Compound  Symmetry  Theory  Result
Sr2TiNbO6  Fm-3m  PBE  volume of the conventional unit cell (40 atoms) 513.0 Å³
CaH4Se2Br2  C2/m  MACE-MPA-0+D3(BJ) (machine-learned potential)  unit cell volume (18 atoms) 396.1 Å³
ordered Al0.75In0.25N  Cm  r2SCAN  cell volume V (16 atoms) 185.8 Å³
Zr2PtGa8  P4/mmm  r2SCAN  unit cell volume 189.8 Å³; number of formula units Z 1
HfSi2GeS8  Cmm2  LDA  unit cell volume 444.6 Å³; number of atoms in the cell 24; volume per atom 18.53 Å³
Ac2NTeF  I-4m2  r2SCAN+rVV10  unit cell volume 247.4 Å³; number of atoms in the cell 10
HoFeO3 perovskite  -  HSE06+D3  unit-cell volume 217.4 Å³; number of formula units Z 4; volume per atom 10.87 Å³
fluorite-type PbO2  -  r2SCAN  unit cell volume (12 atoms) 150.5 Å³
Rb11SbTe4  I4/m  r2SCAN+rVV10  conventional cell volume 1547 Å³; number of formula units Z 2
BaCuSn3  Cmmm  r2SCAN  cell volume (20 atoms) 552.6 Å³
ordered HfSb0.25As0.5P0.25  P-6m2  r2SCAN  conventional cell volume (8 atoms) 162.2 Å³
FeGaN2  I-42d  r2SCAN  unit cell volume 181.1 Å³; number of atoms in the cell 16
A15 Mo3Si  Pm-3n  PET-OMat-S (machine-learned potential)  volume of the unit cell (Z = 2) 117.9 Å³
SiC  Pmma  PBEsol  unit-cell volume 84.87 Å³; number of formula units Z 4
PdSe2I6  P-1  r2SCAN+rVV10  volume of the conventional unit cell 324.2 Å³; number of atoms in the cell 9
K2N2F  C2/m  PBEsol  conventional cell volume (Z = 2) 180.7 Å³; volume per atom 18.07 Å³
Ni5AlSi  P4/mmm  r2SCAN  cell volume (7 atoms) 80.22 Å³
K2Pt3Se4  Fmmm  HSE06  unit-cell volume (Z = 4) 973.3 Å³
Y3Ru2Zn4  C2/m  PBEsol  unit cell volume (Z = 2) 335.2 Å³
LiFeGeO4  P6_222  PBE+U  unit cell volume (21 atoms) 331.6 Å³
HfSn2  Fddd  r2SCAN  conventional cell volume 1203 Å³; number of atoms in the cell 48
PbZn3S4  P-43m  AM05+U  unit cell volume 179.3 Å³; number of formula units Z 1
Pb6Zr15N10  P-3m1  r2SCAN  unit cell volume (31 atoms) 516.1 Å³
CsPb(HF2)3  R-3  r2SCAN  volume of the unit cell (hexagonal axes, 33 atoms) 511.8 Å³; volume per atom 15.51 Å³